Computed values

hexagonal GaN(10-10) with a bcc V(110) overlayer was studied in r²SCAN+rVV10 with HSE06 band edges (remark: this method failed a lab check: a barrier's change between two metals on one substrate), where its electron barrier equals 0.892 eV and its hole barrier equals 2.31 eV.
tetragonal Sr2ZnN2(001) with a B2 YAg(110) overlayer was studied in r²SCAN+rVV10 with HSE06 band edges (remark: this method failed a lab check: a barrier's change between two metals on one substrate), where its electron barrier equals 0.07 eV and its hole barrier equals 1.55 eV.
Within r²SCAN with HSE06 band edges, Pt2Si deposited on c-BN(001) (remark: this method failed its lab check) is found to have an electron barrier of 3.62 eV and a hole barrier of 2.16 eV.
Within r²SCAN+rVV10 with HSE06 band edges, MgO(110) with an In(101) overlayer is found to have an electron barrier of 2.81 eV.
Cmcm LaRh(010) on F-43m HoAuSn(110) was studied in r²SCAN+rVV10 with HSE06 band edges (remark: this method failed a lab check: a barrier's change between two metals on one substrate; 4f levels left out), where its electron barrier equals 0.119 eV and its hole barrier equals -0.0785 eV.
Within r²SCAN+rVV10 with HSE06 band edges, Im-3m Na(110) on F-43m ScPdSb(110) (remark: this method failed a lab check: a barrier's change between two metals on one substrate) is found to have an electron barrier of 0.483 eV and a hole barrier of -0.0827 eV.
Within r²SCAN with HSE06 band edges, Sc5Si3 deposited on Si(001), with interfacial Hf (remark: this method failed its lab check) is found to have an electron barrier of 0.15 eV and a hole barrier of 0.97 eV.
monoclinic ZrO2(110) with a hexagonal ZrB2(0001) overlayer, fit 2 was studied in r²SCAN+rVV10 with HSE06 band edges (remark: this method failed a lab check: a barrier's change between two metals on one substrate), where its electron barrier equals 0.615 eV and its hole barrier equals 4.59 eV.
Within r²SCAN with HSE06 band edges, TaNi2Ga deposited on ZnTe(110) (remark: this method failed its lab check) is found to have an electron barrier of 0.95 eV and a hole barrier of 1.00 eV.
Within r²SCAN+rVV10 with HSE06 band edges, trigonal GaPO4(0001) with a tetragonal CuAl2(110) overlayer (remark: this method failed a lab check: a barrier's change between two metals on one substrate) is found to have an electron barrier of 1.57 eV and a hole barrier of 5.15 eV.
trigonal CaMg2Sb2(0001) with a tetragonal YSi2(103) overlayer was studied in r²SCAN+rVV10 with HSE06 band edges (remark: this method failed a lab check: a barrier's change between two metals on one substrate), where its electron barrier equals 0.900 eV and its hole barrier equals 0.275 eV.
Within r²SCAN with HSE06 band edges, Pt3Zn deposited on GaSb(001) (remark: this method failed its lab check) is found to have an electron barrier of 0.33 eV and a hole barrier of 0.21 eV.
Within r²SCAN+rVV10 with HSE06 band edges, I4/mcm TiSb2(112) on P42/mnm MgF2(101) (remark: this method failed a lab check: a barrier's change between two metals on one substrate) is found to have an electron barrier of 2.87 eV and a hole barrier of 6.76 eV.
Within r²SCAN+rVV10 with HSE06 band edges, orthorhombic BaSi2O5(100) with a fcc Au(111) overlayer (remark: this method failed a lab check: a barrier's change between two metals on one substrate) is found to have an electron barrier of 4.65 eV and a hole barrier of 2.03 eV.
Within r²SCAN with HSE06 band edges, V3Pd deposited on Ge(110) (remark: this method failed its lab check) is found to have an electron barrier of 0.59 eV and a hole barrier of 0.06 eV.
Within r²SCAN+rVV10 with HSE06 band edges, P-3m1 PtSe2(0001) on Fm-3m Rb2Se(111) (remark: this method failed a lab check: a barrier's change between two metals on one substrate) is found to have an electron barrier of 2.29 eV and a hole barrier of 0.344 eV.